formula, symmetry, method, result
CsCl-type InLa, Pm-3m, r²SCAN, mean Bader basin volume (La) 26.4 Å³; mean Bader basin volume (In) 35.5 Å³
rhombohedral Ti4CaS8, R-3m, r²SCAN, mean Bader basin volume (Ca) 13.7 Å³; mean Bader basin volume (Ti) 9.0 Å³; mean Bader basin volume (S) 28.0 Å³
orthorhombic PbAsO2Cl, P212121, r²SCAN, mean Bader basin volume (Pb) 23.0 Å³; mean Bader basin volume (As) 17.6 Å³; mean Bader basin volume (O) 14.6 Å³; mean Bader basin volume (Cl) 30.5 Å³
monoclinic Sn7Ga2Ba3, P2/m, r²SCAN, mean Bader basin volume (Ba) 28.4 Å³; mean Bader basin volume (Ga) 22.8 Å³; mean Bader basin volume (Sn) 33.8 Å³
monoclinic Tl2SbCl5, C2, r2SCAN+rVV10, mean Bader basin volume (Tl) 33.5 Å³; mean Bader basin volume (Sb) 20.0 Å³; mean Bader basin volume (Cl) 31.9 Å³
monoclinic Au6Ca5Ba, P2/m, r²SCAN, mean Bader basin volume (Ba) 25.3 Å³; mean Bader basin volume (Ca) 14.1 Å³; mean Bader basin volume (Au) 33.7 Å³
monoclinic Bi4SrS7, Cm, r2SCAN+rVV10, mean Bader basin volume (Sr) 18.7 Å³; mean Bader basin volume (Bi) 23.0 Å³; mean Bader basin volume (S) 29.4 Å³
tetragonal RhMoV, P4/nmm, r²SCAN, mean Bader basin volume (V) 9.8 Å³; mean Bader basin volume (Mo) 16.1 Å³; mean Bader basin volume (Rh) 17.2 Å³
cubic PdSc2, Fd-3m, r²SCAN, mean Bader basin volume (Sc) 13.8 Å³; mean Bader basin volume (Pd) 29.9 Å³
hexagonal PbAgY, P-62m, r²SCAN, mean Bader basin volume (Y) 17.8 Å³; mean Bader basin volume (Ag) 23.6 Å³; mean Bader basin volume (Pb) 32.5 Å³
rhombohedral nitrogen, R-3c, r2SCAN+rVV10, mean Bader basin volume (N) 19.5 Å³
monoclinic Be2CeBa2P4, C2/m, r²SCAN, mean Bader basin volume (Ba) 27.3 Å³; mean Bader basin volume (Ce) 19.1 Å³; mean Bader basin volume (Be) 2.8 Å³; mean Bader basin volume (P) 32.1 Å³